DFT results

Q: What does r2SCAN meta-GGA give for Ca3Ag6Sn5 (Immm)?
A: The density of states at the Fermi level with spin-orbit coupling is 0.39 per eV per atom.

Task: estimate the r2SCAN+rVV10 result for AgGeMn2Te4 (I-42m).
Answer: density of states at the Fermi level with spin-orbit coupling 0.05 per eV per atom

Task: estimate the r2SCAN meta-GGA result for Au2MgPd6 (C2/m).
Answer: density of states at the Fermi level with spin-orbit coupling 0.85 per eV per atom

Task: estimate the r2SCAN meta-GGA result for NTa8 (P42/mnm).
Answer: density of states at the Fermi level with spin-orbit coupling 0.73 per eV per atom and spin-orbit-corrected cohesive energy E_coh 7.56 eV/atom

Q: What does r2SCAN meta-GGA give for MnPt6Zr (P4/mmm)?
A: The density of states at the Fermi level with spin-orbit coupling is 0.69 per eV per atom and the spin-orbit-corrected cohesive energy E_coh is 5.76 eV/atom.

Q: What does r2SCAN+rVV10 give for AgBaSe3Te (P21/m)?
A: The density of states at the Fermi level with spin-orbit coupling is 0.21 per eV per atom.

Q: What does r2SCAN meta-GGA give for MnAg4Au4 (I4/mmm)?
A: The density of states at the Fermi level with spin-orbit coupling is 0.31 per eV per atom.

Q: What does r2SCAN meta-GGA give for Y4PtPS2 (P2/m)?
A: The density of states at the Fermi level with spin-orbit coupling is 0.52 per eV per atom and the spin-orbit-corrected cohesive energy E_coh is 5.73 eV/atom.

Task: estimate the r2SCAN meta-GGA result for Ag4Au2Pd3 (C2/m).
Answer: density of states at the Fermi level with spin-orbit coupling 0.25 per eV per atom

Task: estimate the r2SCAN meta-GGA result for Au3Ge4RhSr2 (P-4m2).
Answer: density of states at the Fermi level with spin-orbit coupling 0.46 per eV per atom

Q: What does r2SCAN meta-GGA give for MgIr2In4 (R-3m)?
A: The density of states at the Fermi level with spin-orbit coupling is 0.41 per eV per atom.

Q: What does r2SCAN meta-GGA give for Sc6GaSb2 (P-62m)?
A: The density of states at the Fermi level with spin-orbit coupling is 0.65 per eV per atom.